Calculated properties

## B2 PdAl (Pm-3m)
SevenNet-0 (machine-learned potential) results
unit-cell volume: 29.20 Å³
number of atoms in the cell: 2
volume per atom: 14.60 Å³

## NbTe2 (R3m)
r2SCAN+D4 results
unit cell volume (hexagonal axes): 252.8 Å³
number of formula units Z: 3

## Tl4Rb3Cl8 (C2/m)
r2SCAN+rVV10 results
cell volume (30 atoms): 1056 Å³
volume per atom: 35.21 Å³

## Zn8Pd3Ba3 (Immm)
r²SCAN results
unit cell volume (Z = 2): 618.0 Å³
volume per atom: 22.07 Å³

## MoW2Ta2 (C2/m)
r2SCAN+SOC results
unit cell volume (10 atoms): 165.5 Å³
volume per atom: 16.55 Å³

## HfSnSe4 (P21/m)
r2SCAN+D3(BJ) results
conventional cell volume (Z = 2): 310.9 Å³

## TcRbBr5 (C2/c)
r2SCAN+rVV10 results
cell volume (28 atoms): 966.6 Å³

## Bi2CN2O2 (P-3m1)
WC results
cell volume: 108.2 Å³
number of atoms in the cell: 7

## MoN (P63/mmc)
LDA results
conventional cell volume (8 atoms): 76.61 Å³

## PbLi (Fd-3m)
PET-OMat-S (machine-learned potential) results
unit-cell volume: 411.3 Å³
number of formula units Z: 8

## RhThAs (P63mc)
r²SCAN results
unit cell volume: 125.3 Å³
number of atoms in the cell: 6
volume per atom: 20.88 Å³

## W2V2CN3 (Pmm2)
r2SCAN+SOC results
conventional cell volume (Z = 1): 76.05 Å³